{"formula": "ClIN2Sr4", "sg": "R-3m, #166", "xc": "r2SCAN+rVV10 shifted to the HSE06 gap", "lowest photon energy with direct absorption coefficient α_dir ≥ 1 μm⁻¹ [eV]": 2.89, "calculated absorption threshold measured from the band-gap energy [eV]": 0.02, "lowest photon energy with direct absorption coefficient α_dir ≥ 10 μm⁻¹ [eV]": 3.63, "direct-transition absorption coefficient α(589 nm) [per μm]": 0.00, "ideal solar conversion efficiency of a 0.5 micron thick PV cell without phonon-assisted absorption [%]": 5.8}
{"formula": "GaNiPt2", "sg": "P4/mmm, #123", "case": "+2.25% [001]/[100] shear strain", "xc": "DFT-r2SCAN", "lowest optical-branch frequency at the BZ center (negative for an imaginary mode) [cm^-1]": 71.28}
{"formula": "Ga7Te10", "sg": "R32", "case": "I substituting for Te (site 1 of 5), 1 in 20", "xc": "DFT-PBEsol", "substitution energy E_sub [eV]": 0.43}
{"formula": "chalcopyrite CuAlS2", "sg": "I-42d", "case": "temperature: 300, mass of: Cu, mass: 6.9", "xc": "Boltzmann equation in r2SCAN+rVV10, with Cu's mass set to 6.9", "Tr(κph)/3 at T = 300 K from the phonon Boltzmann equation at the r2SCAN level, with one atomic species assigned a different mass [W m-1 K-1]": 47.08, "maximum directional κL at 300 K from the r2SCAN phonon Boltzmann transport equation with one element's mass modified [W m-1 K-1]": 50.06, "lowest directional κL at 300 K (r2SCAN, phonon BTE, mass of one element altered) [W m-1 K-1]": 45.58, "κ_lat anisotropy ratio (max/min) at 300 K from the r2SCAN phonon BTE with mass substitution on a single element": 1.10, "κ_lat (avg., isotopically pure, 300 K, r2SCAN-BTE, mass of one element modified) [W m-1 K-1]": 47.62, "mean phonon Γ/ω at 300 K (r2SCAN BTE, atomic mass of one species altered) [%]": 1.19}
{"formula": "Al2AsBiTe4", "sg": "P2/m, #10", "xc": "DFT-PBEsol", "bulk modulus [GPa]": 52}
{"formula": "Ba2O5Y2", "sg": "C2/m, #12", "case": "fluorine substituting for oxygen, 2a site (0, 0, 0), most favorable growth conditions for the defect", "xc": "r2SCAN with HSE06 band edges", "remark": "further charges may be stable", "defect formation energy E^f for a mid-gap Fermi level [eV]": -1.02}
{"formula": "NiO3Pr perovskite", "sg": "Pnma, #62", "xc": "DFT-r2SCAN", "mass density [g/cc]": 7.38, "formation energy ΔEcp relative to the most competing phases [meV/atom]": -109, "Fermi-level density of states [per eV per atom]": 0.11}
{"formula": "orthorhombic BaCu2S2(100) covered by cubic MgS(100)", "xc": "r2SCAN+rVV10", "separation work [J/m²]": 0.89, "shortest interfacial contact distance [Å]": 2.25, "interfacial dipole [eV]": -1.02}